Calculated properties

When Au2AgNiIn2 [P-4m2] is calculated with HSE, the electronic density of states near the Fermi level (within about 0.2 eV) is 0.365 states/eV per atom. When Mn1 Rh1 Ru1 V1 [#216] is calculated with r²SCAN, the V 3d orbital occupancy per atom is 3.7, the centre of gravity of the occupied V 3d states with respect to the Fermi energy is -2.63 eV, the Mn 3d orbital occupancy per atom is 5.5, the centre of gravity of the occupied Mn 3d states with respect to the Fermi energy is -2.95 eV, the Ru 4d orbital occupancy per atom is 7.4 and the centre of gravity of the occupied Ru 4d states with respect to the Fermi energy is -2.89 eV. We ran r²SCAN+rVV10 on La3 Mg1 N1 [#221] and found that its ΔHf is -0.73 eV/atom. We ran HSE on Al8 Ba1 Y3 [#156] (remark: doubtful: it includes the strain energy of another functional's geometry) and found that its ΔHf is -0.44 eV/atom. We ran r²SCAN+rVV10 on As2 Cs1 Cu1 K4 [#194] and found that its bulk elastic modulus is 19 GPa. When Ba1 N3 Zr2 [#71] is calculated with r²SCAN, the ΔHf is -1.63 eV/atom. We ran r²SCAN on VCoAs [Pnma] (at 300 K) and found that its frequency below which phonons contribute 50% of κL is 100 cm⁻¹ and its frequency below which phonons contribute 90% of κL is 210 cm⁻¹. When CaTeO4 [P2/c] is calculated with r²SCAN + SOC, the VB spin splitting is 0.00 meV, the spin-splitting coefficient αVB is 0.00 eV Å, the spin-splitting energy ΔE (CB) is 0.00 meV and the conduction-band spin-splitting constant α is 0.00 eV Å. We ran r²SCAN+U on the 1s core orbital of oxygen in Nb3 O6 Ti1 [#148] and found that its BE relative to the VBM is 530.33 eV. We ran GGA-PBEsol on Mo1 Zn2 [#194] and found that its bulk elastic modulus is 185 GPa. When Au1 Ga1 Sn3 [#15] is calculated with r²SCAN, the electronic density of states at the Fermi level N(EF) is 0.42 per eV per atom. When Sr2Ag4In3Sn [P-4m2] is calculated with r²SCAN, the Bader partial charge averaged over Sr sites is 1.43 e, the Bader partial charge averaged over Ag sites is -0.65 e, the Bader partial charge averaged over In sites is -0.02 e and the Bader partial charge averaged over Sn sites is -0.19 e. We ran r²SCAN + SOC on As4 Mg2 Si1 Sn1 [#82] and found that its Seebeck coefficient S (undoped, DOS scattering, 900 K) is -702 uV/K. We ran r²SCAN on As3 Ge1 Sc8 Se4 [#166] and found that its L* is 65, its CIELAB red-green coordinate a* is 1, its CIELAB yellow-blue coordinate b* is 0.00 and its chroma (C*ab) is 1. When Ra2BaIrO6 [P-1] is calculated with r²SCAN, the V/N is 17.0 Å^3/atom. We ran r²SCAN on the Ba3 Ca1 O9 Ru2(01-11) surface [#164] (outermost layer CaRu2O6, subsurface O, from the bulk band edges) and found that its surface electron affinity χ is 3.89 eV. When NaRhS2 [R-3m] is calculated with HSE, the computed Eg^dir is 2.305 eV and the hole conductivity effective mass (directional harmonic mean) is 1.508 m_0. When Al3 P4 Sb1 [#156] is calculated with HSE, the wavenumber of the lowest-lying optical phonon at the Brillouin zone centre (negative if imaginary) is -37.79 cm⁻¹. When N on Si's site next to interstitial C in diamond cubic Si [Fd-3m] is calculated with r²SCAN, the Eb (N_Si (q = +1) + C_i (q = 0) ⇌ (N_Si-C_i) (q = +1), positive if bound) is 3.19 eV, the Eb (N_Si (q = 0) + C_i (q = 0) ⇌ (N_Si-C_i) (q = 0), positive if bound) is 3.19 eV and the Eb (N_Si (q = -1) + C_i (q = 0) ⇌ (N_Si-C_i) (q = -1), positive if bound) is 3.16 eV. We ran r²SCAN on Ge1 In2 La1 [#99] and found that its electron–phonon coupling constant λ is 0.35, its percentage of the electron-phonon coupling constant λ from the three lowest branches is 28 %, its superconducting transition temperature is 0.00 K, its superconducting critical temperature Tc (anisotropic calculation) is 0.00 K, its γ (with electron-phonon mass enhancement) is 3.8 mJ/(K² mol of formula units) and its density of states at the Fermi level for both spins is 0.30 per eV per atom. When Bi1 Sb5 Y8 [#82] is calculated with r²SCAN+rVV10, the C16 is 0.1 GPa. We ran HSE on Mo on Al's site in amorphous AlN (mean over sites) (remark: this method failed its lab check in oxides; a learned potential made the glass) and found that its (3+/2+) thermodynamic transition level above the valence band edge is 0.26 eV, its (3+/2+) thermodynamic transition level below the conduction band edge is 3.26 eV, its (2+/+) thermodynamic transition level above the valence band edge is 1.11 eV, its (2+/+) thermodynamic transition level below the conduction band edge is 2.41 eV, its (+/0) thermodynamic transition level above the valence band edge is 2.15 eV and its (+/0) thermodynamic transition level below the conduction band edge is 1.37 eV. When Cl2 F1 H1 K4 [#10] is calculated with r²SCAN+rVV10 shifted to the HSE06 gap, the zero-frequency electronic refractive index is 1.53, the optical permittivity ε_opt is 2.35, the 589 nm refractive index is 1.55, the optical birefringence (λ → ∞) is 0.008, the refractive-index anisotropy at 589 nm is 0.008 and the Abbe no. is 41. We ran PET-OMAD-S (machine-learned potential) on Al2 As2 Ga1 P1 [#44] and found that its ΔHf is -0.42 eV/atom. When Rb2AgZnF6 [I4/mmm] is calculated with r²SCAN, the separation of the two highest valence bands in the VBM spin channel is 0.22 eV. We ran r²SCAN on a film of Au3In on InGaAs2(110) and found that its interface energy is 0.28 J/m2. When SbTeSe glass (atomic ratio Sb:Te:Se = 33:22:45) is calculated with r²SCAN+rVV10 (remark: a learned potential made the glass), the mass density is 5.375 g/cm^3, the average nearest-neighbor bond length is 2.705 Å and the formation energy per atom (E_form) is -0.104 eV/atom. We ran HISS on C1 Fe2 Sn1 W1 [#123] (+1% biaxial strain parallel to (001)) and found that its electronic density of states near the Fermi level (within about 0.2 eV) is 0.207 states/eV per atom, its spin polarization near the Fermi level is -67.43 % and its largest single-site spin moment (m_max) is 2.583 Bohr magnetons. When RhPd6Pt [P4/mmm] is calculated with r²SCAN, the magnitude of the Rh spin magnetic moment with spin-orbit coupling is 1.26 Bohr magnetons, the magnitude of the Pt spin magnetic moment with spin-orbit coupling is 0.32 Bohr magnetons and the net spin magnetisation including spin-orbit coupling is 3.86 μB per formula unit. We ran RPA+ on HSE06's orbitals on Si diffusing interstitially in B1 N1 (zinc-blende, charge state +2) (remark: this method missed its lab check) and found that its 3D migration barrier is 4.53 eV. When electrons in delafossite AgAlO2 [R-3m] is calculated with HSE06 + SOC, the Seebeck coefficient S at T = 300 K and doping concentration 1e+18 cm⁻³ is -438 uV/K, the Seebeck coefficient S at T = 300 K and doping concentration 1e+19 cm⁻³ is -246 uV/K, the Seebeck coefficient S at T = 300 K and doping concentration 1e+20 cm⁻³ is -89 uV/K and the Seebeck coefficient S at T = 300 K and doping concentration 1e+21 cm⁻³ is -24 uV/K. When Hg2 Rh1 S6 V2 [#12] is calculated with r²SCAN+rVV10, the ΔHf is -0.67 eV/atom.